Calculated properties

Calculations on Cs2UBr6 (Fm-3m) with r2SCAN+U yield a one-dimensional rms displacement of Cs atoms at 0 K of 0.059 Å, a one-dimensional rms displacement of U atoms at 0 K of 0.038 Å and a one-dimensional rms displacement of Br atoms at 0 K of 0.062 Å.
With r2SCAN+U, we obtain for LiNiAsO4 (Pnma) a one-dimensional rms displacement of Li atoms at 0 K of 0.094 Å, a one-dimensional rms displacement of Ni atoms at 0 K of 0.040 Å, a one-dimensional rms displacement of As atoms at 0 K of 0.034 Å and a one-dimensional rms displacement of O atoms at 0 K of 0.056 Å.
With r2SCAN+rVV10, we obtain for cotunnite-type SnCl2 (Pnma) a one-dimensional rms displacement of Sn atoms at 0 K of 0.053 Å and a one-dimensional rms displacement of Cl atoms at 0 K of 0.065 Å.
With r²SCAN, we obtain for YCoAl2 intermetallic (Cmcm) a one-dimensional rms displacement of Y atoms at 0 K of 0.040 Å, a one-dimensional rms displacement of Co atoms at 0 K of 0.042 Å and a one-dimensional rms displacement of Al atoms at 0 K of 0.052 Å.
Calculations on the barium tin vanadium oxide BaSnV2O8 (P-3) with r²SCAN yield a one-dimensional rms displacement of Ba atoms at 0 K of 0.047 Å, a one-dimensional rms displacement of Sn atoms at 0 K of 0.034 Å, a one-dimensional rms displacement of V atoms at 0 K of 0.040 Å and a one-dimensional rms displacement of O atoms at 0 K of 0.066 Å.
Calculations on the calcium cadmium arsenide CaCd2As2 (P-3m1) with r²SCAN yield a one-dimensional rms displacement of Ca atoms at 0 K of 0.056 Å, a one-dimensional rms displacement of Cd atoms at 0 K of 0.044 Å and a one-dimensional rms displacement of As atoms at 0 K of 0.043 Å.
Calculations on the magnesium boride Mg2B25 (P-4n2) with r²SCAN yield a one-dimensional rms displacement of Mg atoms at 0 K of 0.054 Å and a one-dimensional rms displacement of B atoms at 0 K of 0.051 Å.
Calculations on the strontium gold sulfide SrAu2S4 (I41/a) with r²SCAN yield a one-dimensional rms displacement of Sr atoms at 0 K of 0.046 Å, a one-dimensional rms displacement of Au atoms at 0 K of 0.033 Å and a one-dimensional rms displacement of S atoms at 0 K of 0.051 Å.
With r²SCAN, we obtain for Gd4GeO8 (Pnma) a one-dimensional rms displacement of Gd atoms at 0 K of 0.031 Å, a one-dimensional rms displacement of Ge atoms at 0 K of 0.035 Å and a one-dimensional rms displacement of O atoms at 0 K of 0.057 Å.
Calculations on Zn2TiO4 (P4322) with r²SCAN yield a one-dimensional rms displacement of Zn atoms at 0 K of 0.043 Å, a one-dimensional rms displacement of Ti atoms at 0 K of 0.042 Å and a one-dimensional rms displacement of O atoms at 0 K of 0.054 Å.
With r²SCAN, we obtain for the gold chromium tin selenide AuCrSnSe3 (Cmcm) a one-dimensional rms displacement of Au atoms at 0 K of 0.040 Å, a one-dimensional rms displacement of Cr atoms at 0 K of 0.046 Å, a one-dimensional rms displacement of Sn atoms at 0 K of 0.044 Å and a one-dimensional rms displacement of Se atoms at 0 K of 0.043 Å.
Calculations on InGeSe (R-3m) with r2SCAN+rVV10 yield a one-dimensional rms displacement of In atoms at 0 K of 0.042 Å, a one-dimensional rms displacement of Ge atoms at 0 K of 0.042 Å and a one-dimensional rms displacement of Se atoms at 0 K of 0.045 Å.